First-principles data

compound; method; remark; harmonic phonon specific heat at 100 K [J/(g K)]; harmonic phonon specific heat at 150 K [J/(g K)]; harmonic phonon specific heat at 200 K [J/(g K)]; harmonic phonon specific heat at 250 K [J/(g K)]; harmonic phonon specific heat at 300 K [J/(g K)]; harmonic phonon specific heat at 400 K [J/(g K)]
amorphous GeTe; r2SCAN+rVV10; a learned potential made the glass; 0.195; 0.221; 0.232; 0.238; 0.241; 0.245